Calculated properties

monoclinic FLa2O5Sb (P21/c); r²SCAN; mean net atomic charge of La from Bader analysis: 2.24 e; mean net atomic charge of Sb from Bader analysis: 3.02 e; mean net atomic charge of O from Bader analysis: -1.34 e; mean net atomic charge of F from Bader analysis: -0.82 e
tetragonal AlNiPt2 (I4/mmm); r²SCAN; mean net atomic charge of Pt from Bader analysis: -1.21 e; mean net atomic charge of Ni from Bader analysis: 0.26 e; mean net atomic charge of Al from Bader analysis: 2.17 e
monoclinic Cl8RbSbSr2 (P2/m); r2SCAN+rVV10; mean net atomic charge of Rb from Bader analysis: 0.86 e; mean net atomic charge of Sr from Bader analysis: 1.64 e; mean net atomic charge of Sb from Bader analysis: 1.74 e; mean net atomic charge of Cl from Bader analysis: -0.74 e
monoclinic AsAuPd6 (C2/m); r²SCAN; mean net atomic charge of Pd from Bader analysis: -0.02 e; mean net atomic charge of Au from Bader analysis: -0.17 e; mean net atomic charge of As from Bader analysis: 0.30 e
monoclinic C6H6ClN5 (P21); r2SCAN+rVV10; mean net atomic charge of C from Bader analysis: 0.36 e; mean net atomic charge of H from Bader analysis: 0.28 e; mean net atomic charge of N from Bader analysis: -0.62 e; mean net atomic charge of Cl from Bader analysis: -0.75 e
rhombohedral Pb4CmF11 (R3m); r²SCAN; mean net atomic charge of Pb from Bader analysis: 1.62 e; mean net atomic charge of curium from Bader analysis: 2.38 e; mean net atomic charge of F from Bader analysis: -0.81 e
La5Mg2Sn (I4/mmm); r²SCAN; mean net atomic charge of La from Bader analysis: 0.55 e; mean net atomic charge of Mg from Bader analysis: -0.42 e; mean net atomic charge of Sn from Bader analysis: -1.92 e
antiperovskite AlCPr3; r²SCAN; mean net atomic charge of Pr from Bader analysis: 1.31 e; mean net atomic charge of Al from Bader analysis: -1.93 e; mean net atomic charge of C from Bader analysis: -2.01 e
rhombohedral Au12CuZn7 (R-3); r²SCAN; mean net atomic charge of Cu from Bader analysis: 0.31 e; mean net atomic charge of Au from Bader analysis: -0.40 e; mean net atomic charge of Zn from Bader analysis: 0.63 e
orthorhombic SnTe3Y4 (Cmmm); r2SCAN+rVV10; mean net atomic charge of Y from Bader analysis: 1.67 e; mean net atomic charge of Sn from Bader analysis: -2.06 e; mean net atomic charge of Te from Bader analysis: -1.53 e
hexagonal P3Rh6SiSr (P-6m2); r²SCAN; mean net atomic charge of Sr from Bader analysis: 1.34 e; mean net atomic charge of Rh from Bader analysis: -0.25 e; mean net atomic charge of Si from Bader analysis: 0.91 e; mean net atomic charge of P from Bader analysis: -0.25 e
triclinic C10H5F3N4S (P-1); r2SCAN+rVV10; mean net atomic charge of C from Bader analysis: 0.57 e; mean net atomic charge of H from Bader analysis: 0.25 e; mean net atomic charge of N from Bader analysis: -1.28 e; mean net atomic charge of S from Bader analysis: 0.19 e; mean net atomic charge of F from Bader analysis: -0.67 e
orthorhombic AuRh2Zn3 (Cmmm); r²SCAN; mean net atomic charge of Rh from Bader analysis: -0.49 e; mean net atomic charge of Au from Bader analysis: -0.57 e; mean net atomic charge of Zn from Bader analysis: 0.51 e
hexagonal BBaRh4 (P6/mmm); r²SCAN; mean net atomic charge of Ba from Bader analysis: 1.22 e; mean net atomic charge of Rh from Bader analysis: -0.31 e; mean net atomic charge of B from Bader analysis: 0.01 e
rhombohedral AsAuGeSn (R3m); r2SCAN+rVV10; mean net atomic charge of Au from Bader analysis: -0.68 e; mean net atomic charge of Sn from Bader analysis: 0.69 e; mean net atomic charge of Ge from Bader analysis: 0.49 e; mean net atomic charge of As from Bader analysis: -0.50 e
monoclinic BiF5Zn (C2/c); r²SCAN; mean net atomic charge of Bi from Bader analysis: 2.29 e; mean net atomic charge of Zn from Bader analysis: 1.53 e; mean net atomic charge of F from Bader analysis: -0.76 e